First-principles data

We ran r2SCAN+rVV10 on hexagonal NbN(10-10)/Cs₂PtCl₆(100) and found that its closest atomic contact across the interface is 3.20 Å and its interface dipole barrier is 0.253 eV.

When Sr(10-11)/SiSe₂(010) is calculated with r2SCAN+rVV10, the closest atomic contact across the interface is 2.90 Å and the interface dipole barrier is -1.55 eV.

When hexagonal NbN(10-10)/TiS₂(0001) is calculated with r2SCAN+rVV10, the closest atomic contact across the interface is 3.13 Å and the interface dipole barrier is -0.36 eV.

When YSb(100)/HfSiO₄(110) is calculated with r2SCAN+rVV10, the closest atomic contact across the interface is 2.24 Å and the interface dipole barrier is -0.26 eV.